monoclinic cesium rubidium cerium fluoride Cs2RbCeF6 (P2_1/c) by r²SCAN+U -> saturation magnetization 0.049 T
Ag(111)/LaAlO3(10−14) (rhombohedral perovskite structure) by r²SCAN+rVV10 -> interfacial separation 2.22 Å
GaSe/WSTe vdW heterojunction by r²SCAN+rVV10 with HSE06 band edges (remark: this method failed a lab check: barrier for holes) -> VBO (bottom layer − the top layer) 1.67 eV
Ba3P6O6N8 (P-3) by r2SCAN -> percentage lattice strain Δa/a at 1% volume dilatation 0.24, Δc/c (%) per 1% ΔV/V 0.51
monoclinic TaPtSe3Te (Cm), -3.6% (100) biaxial strain, out-of-plane dimension fixed by rVV10 -> lowest zone-center optical phonon frequency (negative if imaginary) 69.31 1/cm
orthorhombic BaSr3SbBr5 (Imm2) by r2SCAN -> density ρ 4.056 g/cm^3, average nearest-neighbor distance ⟨dNN⟩ 3.157 Å, a-axis length 4.783 Å, lattice parameter b 8.676 Å, lattice parameter c 18.18 Å, mean interatomic distance between strontium and its 6 nearest neighbouring atoms 3.202 Å
orthorhombic indium aluminum sulfide InAlS3 (Cmc2_1) by r²SCAN+rVV10 -> atomic volume 20.9 Å^3/atom
monoclinic indium iridium fluoride InIrF6 (C2/m) by r²SCAN+rVV10 -> energy above the hull (EAH) 77 meV atom⁻¹, cohesive energy 4.06 eV atom⁻¹, density ρ 6.68 g/cm^3, E_form (SOC) -2.131 eV atom⁻¹
trigonal Ti4Al2CO (P-3m1) by r2SCAN -> G 111 GPa, Young modulus 269 GPa, Poisson coefficient 0.21, density ρ 4.25 g/cm^3, incompressibility K 155 GPa, AU 0.09
tetragonal tantalum germanide Ta5Ge3 (I4/mcm) by r²SCAN0 -> a-axis length 6.598 Å, lattice parameter c 11.975 Å; vs experiment: a = 6.6, c = 12.01 Å (α, tetragonal)
LaPuO2Te (I4mm) by r2SCAN -> effective DOS Nv (T = 300 K) 8.7e+20 cm^-3, valence-band separation Ev1 − Ev2 within the VBM spin channel 0.29 eV, energy separation between the spin-up and spin-down valence-band maxima 1.08 eV
cubic zirconium nickel antimonide ZrNi4Sb (F-43m), biaxial ε∥ = -1.2%, (001) plane by PBEsol -> magnetic moment per atom 0.16 μB/atom
hexagonal zirconium rhodium aluminum germanide Zr3RhAl3Ge2 (P-62m) by r2SCAN -> unscreened free-carrier plasma energy ħω_p 2.68 eV, lowest unscreened intraband plasma energy over electric-field directions 1.87 eV, lowest plasmon energy ħω_pl 17.31 eV, solar absorptivity of the opaque material 47 %, VLT (10 nm film) 23 %, width of the photon-energy range with hyperbolic dispersion 0.00 eV
monoclinic GaTeS3 (P2_1/c) by r²SCAN+rVV10 -> energy above the hull (EAH) 53 meV atom⁻¹, cohesive energy 3.31 eV atom⁻¹, density ρ 3.88 g/cm^3, E_form (SOC) -0.351 eV atom⁻¹
orthorhombic MgTe2O5 (Pbcn), Li incorporated on the Mg sublattice (Li(Mg)) by HSE06 -> E(-/0) - E_VBM 0.05 eV, E_CBM - E(-/0) 3.32 eV
cubic scandium gallium oxide Sc3GaO (Pm-3m), same cell size and shape as Sc3AlO by LDA -> lowest zone-center optical phonon frequency (negative if imaginary) 144.1 1/cm